Calculated properties

1. rhombohedral ordered InP₀.₅As₀.₅ (R3m): GFN1-xTB (tight binding) volume of the unit cell (hexagonal axes) 326.9 Å³, number of atoms in the cell 12, volume per atom 27.24 Å³
2. rhombohedral OsCa₃LiO₆ (R-3c): rev-vdW-DF2 volume of the unit cell (hexagonal axes) 794.6 Å³, number of formula units Z 6, volume per atom 12.04 Å³
3. orthorhombic RuV₅ (Cmmm): HISS+SOC volume of the unit cell (Z = 2) 154.3 Å³
4. rhombohedral ordered CoGa₀.₇₅Al₀.₂₅ (R-3m): HSEsol volume of the unit cell (hexagonal axes) 265.0 Å³, number of atoms in the cell 24
5. tetragonal LiLaOSe (P4/nmm): vdW-DF-C09 volume of the unit cell (Z = 2) 149.0 Å³
6. trigonal In₃Cu₄Ag (P3m1): PET-OMat-S (machine-learned potential) volume of the unit cell (Z = 1) 141.4 Å³
7. triclinic Pb₈Ge₇VF₄₈ (P-1): PBE0 volume of the unit cell (64 atoms) 1053 Å³, volume per atom 16.46 Å³
8. tetragonal AlZr₂Sb₃ (P-4m2): DFT (r2SCAN) volume of the unit cell (6 atoms) 136.3 Å³
9. rock-salt NaBr (Fm-3m): DFT-PBE volume of the unit cell 219.9 Å³, number of formula units Z 4
10. tetragonal ordered Ge₀.₅Sn₀.₅Se₀.₇₅Te₀.₂₅ (P4mm): PET-OMAD-S (machine-learned potential) volume of the unit cell (8 atoms) 202.2 Å³
11. NiPS (P3m1): BEEF-vdW volume of the unit cell 47.40 Å³, number of atoms in the cell 3
12. cubic Al₁₁Cu₅Li₁₆ (I-43m): DFT (r2SCAN) volume of the unit cell (128 atoms) 1839 Å³
13. monoclinic PdBiO₃ (C2/c): r2SCAN+U+rVV10 volume of the unit cell 512.4 Å³, number of atoms in the cell 40
14. zinc-blende BeS (F-43m): DFT-PBEsol volume of the unit cell (Z = 4) 113.5 Å³, volume per atom 14.18 Å³
15. orthorhombic SnMg₆Sb (Amm2): PET-OMat-S (machine-learned potential) volume of the unit cell 377.5 Å³, number of atoms in the cell 16, volume per atom 23.59 Å³
16. monoclinic ZnFe₄Ge (C2/m): DFT (r2SCAN) volume of the unit cell 147.5 Å³, number of atoms in the cell 12
17. YTl (P4/mmm): DFT (r2SCAN) volume of the unit cell 53.76 Å³, number of atoms in the cell 2, volume per atom 26.88 Å³
18. monoclinic PbIn₂Br₂I₂ (C2/m): DFT (r2SCAN) volume of the unit cell (14 atoms) 547.4 Å³
19. tetragonal Bi₂AuTh₄As (P4/mmm): r2SCAN+rVV10 volume of the unit cell 246.2 Å³, number of formula units Z 1
20. tetragonal Sc₂As (P4/nmm): DFT-PBEsol volume of the unit cell 115.3 Å³, number of formula units Z 2, volume per atom 19.21 Å³
21. rhombohedral AlInPSb (R3m): DFT-PBEsol volume of the unit cell (hexagonal axes) 646.1 Å³, number of formula units Z 6, volume per atom 26.92 Å³
22. cubic Fe₂Hf (Fd-3m): DFT-PBE volume of the unit cell (Z = 8) 340.2 Å³
23. tetragonal ordered Ge₀.₅Si₀.₅O₂ (I4₁/amd): DFT-PBEsol volume of the unit cell (24 atoms) 222.8 Å³, volume per atom 9.285 Å³
24. trigonal Rh₂H₃ (P-3m1): DFT (r2SCAN) volume of the unit cell 36.50 Å³, number of formula units Z 1, volume per atom 7.300 Å³
25. tetragonal V₂H (I4₁/amd): PET-MAD-S 1.6 (machine-learned potential) volume of the unit cell (Z = 8) 229.0 Å³
26. hexagonal GaBNAs (P-6m2): r2SCAN+D3(BJ) volume of the unit cell 64.24 Å³, number of formula units Z 1
27. O3-CoLiO₂: DFT-PBEsol volume of the unit cell (hexagonal axes, 12 atoms) 94.70 Å³
28. tetragonal Al₂Mg₂Sr (I4/mmm): DFT (r2SCAN) volume of the unit cell 257.6 Å³, number of atoms in the cell 10
29. tetragonal Cd₂SiO₄ (I4/mmm): vdW-DF3-opt2 volume of the unit cell (Z = 2) 147.8 Å³
30. monoclinic Cu₃SnO₄ (Pc): DFT-PBEsol volume of the unit cell (Z = 2) 193.9 Å³, volume per atom 12.12 Å³
31. CoCu2 (I4/mmm): DFT-PBEsol volume of the unit cell 65.98 Å³, number of formula units Z 2
32. rhombohedral GeO₂ (R32): SevenNet-l3i5+D3(BJ) (machine-learned potential) volume of the unit cell (hexagonal axes) 512.8 Å³, number of atoms in the cell 27